DFT results

GaSnTaO6 (space group Pbcn), (010) surface by r²SCAN => E_surf 1.20 J m⁻²